{"formula": "ordered Sn0.875Si0.125", "sg": "No. 160", "case": "+0.75% isotropic strain within the (11-20) plane", "xc": "PBEsol", "remark": "without LO-TO splitting", "highest-frequency Γ mode without LO–TO splitting [cm⁻¹]": 307}